| Formula | Space group | Functional | Planar-surface α$_{s}$ [%] | Daylight transmittance at a film thickness of 200 nm [%] | Q$_{LSP}$ (−ε′/ε″) at 555 nm | Reflectance R at λ = 555 nm [%] |
|---|---|---|---|---|---|---|
| tetragonal Tc$_{2}$Fe$_{3}$Si | I4$_{1}$/amd | r2SCAN | 38 | 0.00 | 0.00 | 60 |